Simulation summary

monoclinic Hf4InMn [No. 15] was studied in r²SCAN, where its E_f equals -0.1 eV atom⁻¹.
monoclinic C2N2S2Zn [No. 15] was studied in DFT-LDA, where its directional harmonic mean hole mass ⟨1/mh*⟩⁻¹ equals 1.355 mₑ.
monoclinic C10H16CoN2O4S4 [No. 14] was studied in r2SCAN+rVV10, where its magnetization equals 0.091 T.
CdAl4As4S [R3m] was studied in r²SCAN, where its static dielectric constant ε0 equals 10.
Conduction electrons in monoclinic CaInNbO5 [No. 15] was studied in r2SCAN with spin–orbit coupling, where its S at carrier concentration 1e+18 cm⁻³ and T = 600 K equals -538 μV/K, its S at carrier concentration 1e+19 cm⁻³ and T = 600 K equals -343 μV/K, its S at carrier concentration 1e+20 cm⁻³ and T = 600 K equals -169 μV/K and its S at carrier concentration 1e+21 cm⁻³ and T = 600 K equals -95 μV/K.
Within r²SCAN, monoclinic C3Ge3Mo2V4 [No. 15] is found to have an average Bader charge of V of 1.28 e, an average Bader charge of Mo of 0.97 e, an average Bader charge of Ge of -0.69 e and an average Bader charge of C of -1.67 e.
monoclinic Ga2PtRh3 [No. 10] (+3% isotropic strain within the (001) plane) was studied in r²SCAN (remark: without LO-TO splitting), where its maximum zone-center phonon frequency (no LO-TO splitting) equals 244 cm⁻¹.
Within r2SCAN+rVV10 shifted to the HSE06 gap, SnTe2 [I-42d] is found to have a calculated E_onset − Eg of 0.67 eV, a direct absorption edge (α = 10 μm⁻¹) of 1.85 eV, a linear absorption coefficient (direct transitions, 589 nm) of 36 per μm and an ideal PCE at 0.5 μm absorber thickness (direct transitions only) of 15.4 %.
Within r²SCAN, monoclinic Ru3Ta2 [No. 12] is found to have an average volume per atom of 15 Å^3/atom.
tetragonal As2Rh2Sr [No. 129] was studied in r²SCAN, where its magnetization equals 0.040 T and its degree of spin polarisation at the Fermi energy equals 15 %.
Within r²SCAN, monoclinic O4SbY [No. 13] is found to have a theoretical density of 6.02 g cm⁻³, a ΔE vs. competing phases of 26 meV atom⁻¹ and a cohesive energy of the solid of 5.61 eV atom⁻¹.
Within r²SCAN, monoclinic GaLa2Zn2 [No. 12] is found to have an elastic constant C46 of 3.5 GPa.
Within r2SCAN+rVV10 with HSE06 band edges, the point defect H_i in luzonite-type In0.75Ga0.25As [No. 215] is found to have a (1+/0) donor level above the valence band of 0.58 eV and a donor ionization energy (1+/0) of 0.00 eV.
Within r2SCAN+rVV10, ZnRe2O8 [P-3m1] is found to have a conduction-band effective mass of 4.20 mₑ.
monoclinic C2Co3O10Se2 [No. 12] (for T = 300 K) was studied in r2SCAN+U, where its phonon thermal conductivity (κph) equals 3.9 W/m-K, its lattice contribution to thermal conductivity in the isotopically pure limit equals 4.0 W/m-K, its phonon thermal conductivity κph in grains of size 100 nm equals 3.0 W/m-K, its phonon thermal diffusivity equals 1.7 mm²/s, its CV/V equals 2.36 MJ/(m³ K) and its anharmonic linewidth/frequency (heat-capacity-weighted, %) equals 2.9.
Within r²SCAN, orthorhombic CFe2GeLa [No. 63] (remark: metallic, and in good metals electrons carry most of the heat) is found to have a B/G of 1.68, a longitudinal sound velocity vL of 5.25 km s⁻¹, a sound velocity vT (shear mode) of 3.02 km s⁻¹, an average elastic wave velocity vm of 3.36 km s⁻¹, a Debye temperature TD of 397 K and a minimum lattice contribution to the thermal conductivity of 0.99 W/m-K.
Within r²SCAN, cubic AuPdTi6 [No. 200] is found to have a DOS within ~0.2 eV of EF of 1.123 states/eV per atom.
Within r2SCAN+rVV10, orthorhombic BaBiNa3Sb2Yb2 [No. 38] is found to have a number of electrons in occupied 5p states per Ba atom of 6.0, a centre of gravity of the occupied Ba 5p states with respect to the Fermi energy of -14.53 eV, a number of electrons in occupied 5d states per Yb atom of 1.5, a number of electrons in occupied 4f states per Yb atom of 13.9, a centre of gravity of the occupied Yb 4f states with respect to the Fermi energy of -0.10 eV and a number of electrons in occupied 6s states per Bi atom of 1.7.
Within r2SCAN with spin–orbit coupling, orthorhombic InNOZn [No. 26] (remark: The undoped crystal's own electrons and holes change the coefficient by 10 μV/K or more up to 10¹⁸ per cm³ at 300 K, up to 10¹⁹ at 600 K and up to 10²⁰ at 900 K, and the second set's often at heavier doping and lower temperature too. Those values, of which some even have their sign reversed, hang on the gap, and on giving electrons and holes the same relaxation time. r2SCAN usually makes a gap too narrow. HSE06 gives these bands a gap of 1.10 eV) is found to have a relaxation-time-normalized electrical conductivity of the undoped crystal at 300 K of 0.060 ×10¹⁸ per Ω m s, a relaxation-time-normalized electrical conductivity of the undoped crystal at 600 K of 0.78 ×10¹⁸ per Ω m s and a relaxation-time-normalized electrical conductivity of the undoped crystal at 900 K of 2.2 ×10¹⁸ per Ω m s.
Within r²SCAN, Co7NiP4 [Pm] is found to have a ΔE_hull of 40 meV atom⁻¹, a cohesive energy of the solid of 4.70 eV atom⁻¹ and a theoretical density of 7.75 g cm⁻³.
LiCaSb [Pnma] was studied in r2SCAN+rVV10, where its average volume per atom equals 24 Å^3/atom.
Within r2SCAN+rVV10, orthorhombic InLiSe2 (for T = 300 K) is found to have a frequency at which the normalised accumulated lattice thermal conductivity reaches 50% of 29 cm⁻¹ and a frequency at which the normalised accumulated lattice thermal conductivity reaches 90% of 69 cm⁻¹.
Within PBE0, the (Mg_Si–K_i) defect complex in low quartz (O2Si) is found to have an acceptor ionization energy (0/1-) of 2.63 eV.
NaHg2GaS4 [I-42m] was studied in GGA-PBEsol, where its E_f equals -0.6 eV atom⁻¹.